First-principles data

CdPdMnTi (Pmmm), ε_biax = +1.5% in the (010) plane; optB88-vdW (remark: doubtful); DOS near E_F (about ±0.2 eV) 0.826 states/eV per atom; average v_F 2.603 10⁵ m/s; spin polarization around the Fermi energy -58.01 %; largest on-site spin moment 2.375 μB
Ag3Pt(010) surface (C2/m), 4.2 Å slab; LDA; DOS near E_F (about ±0.2 eV) 0.472 states/eV per atom
Al3Zn (P-6m2); SCAN; DOS near E_F (about ±0.2 eV) 0.395 states/eV per atom; average v_F 10.90 10⁵ m/s
VP4 (vanadium tetraphosphide) (C2/c), ε_biax = +1.5% in the (100) plane; LDA; DOS near E_F (about ±0.2 eV) 0.503 states/eV per atom
MoTi3Si4 (Pmmm), ε_biax = -1.5% in the (001) plane; r²SCAN; DOS near E_F (about ±0.2 eV) 0.550 states/eV per atom; strain energy per atom 3.964 meV atom⁻¹; mean biaxial stress (tension positive) -2.691 GPa
Y2ZrAs3 (I4/mmm), (110) surface, 11.2 Å film; LDA; DOS near E_F (about ±0.2 eV) 0.293 states/eV per atom
Co2NiIn3 (C2/m); PBEsol; DOS near E_F (about ±0.2 eV) 0.662 states/eV per atom; G_H 41.21 GPa; Young's modulus (Voigt–Reuss–Hill average) 111.8 GPa; Hill-averaged Poisson ratio 0.356; polycrystalline longitudinal elastic wave velocity v_l 4.410 km s⁻¹; polycrystalline shear wave velocity 2.084 km s⁻¹
Cr2ThGe2 (I4/mmm), at p = 7.5 GPa; r²SCAN; DOS near E_F (about ±0.2 eV) 0.394 states/eV per atom; largest on-site spin moment 3.155 μB
eta-Ti3N2; MS-PBEl; DOS near E_F (about ±0.2 eV) 0.381 states/eV per atom
SrIn2H2 (P-3m1); optB88-vdW; DOS near E_F (about ±0.2 eV) 0.059 states/eV per atom
NiMoNbTa (F-43m); mBEEF; DOS near E_F (about ±0.2 eV) 1.059 states/eV per atom; average v_F 3.324 10⁵ m/s
InAuSb (P3m1); HSE06; DOS near E_F (about ±0.2 eV) 0.411 states/eV per atom; average v_F 11.91 10⁵ m/s
V3TaTi2C4 (P-3m1), at p = 16 GPa; r2SCAN+rVV10; DOS near E_F (about ±0.2 eV) 0.421 states/eV per atom; spin polarization around the Fermi energy 10.45 %; largest on-site spin moment 0.704 μB
Mg3La2Pd2 (C2/m), (100) surface, 9.6 Å film; PBEsol; DOS near E_F (about ±0.2 eV) 0.774 states/eV per atom
ZrVIr (Imma); optB88-vdW; DOS near E_F (about ±0.2 eV) 0.798 states/eV per atom
Ga2TiZr2(101) surface (P4/mbm), 11.6 Å slab; HISS; DOS near E_F (about ±0.2 eV) 0.350 states/eV per atom; spin polarization around the Fermi energy 6.21 %; largest on-site spin moment 1.548 μB
Bi2SmLi3(10-10) surface (P-3m1), 4.1 Å slab; LDA+U; DOS near E_F (about ±0.2 eV) 0.598 states/eV per atom; spin polarization around the Fermi energy 0.12 %; largest on-site spin moment 5.757 μB
Hf4BP3 (Pm-3m), at p = 4.5 GPa; HSE12s; DOS near E_F (about ±0.2 eV) 0.230 states/eV per atom
CuRhAgSi (F-43m); r2SCAN+SOC; DOS near E_F (about ±0.2 eV) 0.436 states/eV per atom; average v_F 7.523 10⁵ m/s
PbCdPAs (R3m), with the lattice vectors of CdSnPAs; HSE06; DOS near E_F (about ±0.2 eV) 0.042 states/eV per atom
Al3MgBa (I-4m2), +2% axial strain in the [100] direction; PBEsol+D3(BJ); DOS near E_F (about ±0.2 eV) 0.359 states/eV per atom; strain energy per atom 2.313 meV atom⁻¹; stress along the uniaxial loading direction (positive for tension) 1.505 GPa
Al3AuLa3Si2 (P-62m); LDA; DOS near E_F (about ±0.2 eV) 0.466 states/eV per atom
AuAs (Imma), with the lattice vectors of AuP; OFR2; DOS near E_F (about ±0.2 eV) 0.023 states/eV per atom
Ti3Sn (Pm-3m), +0.8% biaxial strain in the (001) plane; vdW-DF2 (remark: doubtful: the average over energy may be far from the value at the Fermi level itself, and can even change the other way); DOS near E_F (about ±0.2 eV) 1.659 states/eV per atom